Simulation summary

rhombohedral VTlRb2I6 in #148 was studied in r2SCAN+U+rVV10, where its electron effective mass m* equals 37.00 m₀.
P6_3/mmc TaS2 (0001) on top of Fm-3m Ag (111) was studied in r2SCAN+rVV10, where its interfacial work of separation equals 1.29 J m⁻², its shortest interatomic distance across the interface equals 2.60 Å and its Φ(film) − Φ(substrate) equals 1.67 eV.
Within r²SCAN, the (110) surface of In2AsSe in P4/mmm is found to have a work function φ of 4.24 eV.
Within r²SCAN, ScTi2N3 in Immm is found to have an unscreened free-carrier plasma energy ħω_p of 6.08 eV, a lowest of the three principal unscreened plasma energies of 5.30 eV, a lowest plasmon frequency of 2.18 eV, a spectral width of the transmission window above the plasmon of 0.00 eV, a plasmonic figure of merit −ε′/ε″ at 633 nm of 2.3 and an absorptance averaged over the solar spectrum in the opaque limit of 35 %.
monoclinic RhSr3O6 in #12 was studied in r²SCAN, where its magnetic ordering temperature in the mean-field approximation equals 54 K and its asymptotic Curie temperature equals -122 K.
Within r²SCAN, rhombohedral Mg16CaBa2 in #160 is found to have a K_0 of 31 GPa.
tetragonal cadmium aluminum sulfide in #111 was studied in HSE, where its ΔH_f equals -1.07 eV/atom.
tetragonal Sn2CdBeP4 in #82 was studied in HSE, where its calculated energy gap equals 1.59 eV.
Within r²SCAN, trigonal Ni2PtFe3 in #156 is found to have a minimum optical phonon frequency ω_min at the Γ point (imaginary modes negative) of -66.43 cm-1.
Within r²SCAN, cubic Pu3CaK4O12 in #229 is found to have a site-projected magnetic moment of Pu of 1.95 μ_B.
a (0001)-oriented trigonal Sc6O5N surface in #164 was studied in r²SCAN, where its surface energy γ equals 1.10 J m⁻².
Within r2SCAN with spin–orbit coupling, conduction electrons in NaCl-type strontium monosulfide is found to have a S at carrier concentration 1e+18 cm⁻³ and T = 600 K of -587 uV/K, a S at carrier concentration 1e+19 cm⁻³ and T = 600 K of -389 uV/K, a S at carrier concentration 1e+20 cm⁻³ and T = 600 K of -200 uV/K and a S at carrier concentration 1e+21 cm⁻³ and T = 600 K of -62 uV/K.
Within r²SCAN, tetragonal AuRhBa2Ge in #129 is found to have a n(Ge 4s) per atom summed over filled states of 1.6, an occupied Ge 4s band center relative to the Fermi level of -8.89 eV, a n(Ge 4p) per atom summed over filled states of 3.1 and an occupied Ge 4p band center relative to the Fermi level of -3.04 eV.
Within r2SCAN+rVV10, trigonal In2Mg2Se4S in #164 (at T = 300 K) is found to have a κ_ph of 2.7 W/mK, a κ_lat without phonon-isotope scattering of 2.8 W/mK, a lattice thermal conductivity at a grain size of 100 nm of 2.0 W/mK, a lattice contribution to the thermal diffusivity of 1.7 mm²/s, a ρc_v of 1.58 MJ/(m³ K) and a heat-capacity-weighted anharmonic phonon linewidth as a percentage of frequency of 5.5.
Within r2SCAN+rVV10, F-43m AlSb (110) on top of Fm-3m CdF2 (110) is found to have an interfacial work of separation of 1.19 J m⁻², a shortest interatomic distance across the interface of 1.73 Å and an interface dipole potential of 1.31 eV.
Within r²SCAN, Ra2HfSnO6 in Fm-3m is found to have a n(O 2p) per atom summed over filled states of 5.2 and a VBM-referenced center of mass of the occupied O 2p partial DOS of -1.58 eV.